MnRh<sub>2</sub>Al<sub>8</sub> (space group Immm, no. 71); r2SCAN; largest spin magnetic moment in an atom-centered sphere 2.56 μB
Mn<sub>2</sub>Si<sub>2</sub>O<sub>7</sub> (space group Cmcm, no. 63); r²SCAN+U; largest spin magnetic moment in an atom-centered sphere 3.34 μB; energy of the lowest competing magnetic order relative to the lowest altermagnetic order -11 meV per magnetic atom
Cr3Ge (space group Pm-3n); r2SCAN; largest spin magnetic moment in an atom-centered sphere 2.05 μB
Sc2Co12Si7 (space group P-6); r2SCAN; largest spin magnetic moment in an atom-centered sphere 1.17 μB
Gd<sub>2</sub>Hf<sub>2</sub>O<sub>7</sub> (space group Fd-3m, no. 227); r2SCAN; largest spin magnetic moment in an atom-centered sphere 6.86 μB; average spin splitting within 1 eV below the valence band maximum 0.024 eV; splitting between spin-up and spin-down bands averaged over the bottom 1 eV of empty states 0.013 eV
Sc<sub>5</sub>AgIn<sub>6</sub> (space group Immm, no. 71); r2SCAN; largest spin magnetic moment in an atom-centered sphere 0.44 μB
SrCoO<sub>2</sub>Br (space group Cmcm, no. 63); r²SCAN+U; largest spin magnetic moment in an atom-centered sphere 1.74 μB
La<sub>2</sub>FeGa<sub>3</sub> (space group P6<sub>3</sub>/mmc, no. 194); r2SCAN; largest spin magnetic moment in an atom-centered sphere 2.74 μB; energy of the lowest competing magnetic order relative to the lowest altermagnetic order -34 meV per magnetic atom
MnGeF<sub>6</sub> (space group Fm-3m, no. 225); r²SCAN+U; largest spin magnetic moment in an atom-centered sphere 4.28 μB
LaCu<sub>2</sub>PuO<sub>2</sub>Te<sub>2</sub> (space group P4mm, no. 99); r2SCAN; largest spin magnetic moment in an atom-centered sphere 4.36 μB
HgH<sub>2</sub>F<sub>5</sub> (space group P1, no. 1); r²SCAN+rVV10; largest spin magnetic moment in an atom-centered sphere 0.32 μB
IrMoO<sub>6</sub> (space group P2<sub>1</sub>/c, no. 14); r2SCAN; largest spin magnetic moment in an atom-centered sphere 0.56 μB; average spin splitting within 1 eV below the valence band maximum 0.014 eV; splitting between spin-up and spin-down bands averaged over the bottom 1 eV of empty states 0.012 eV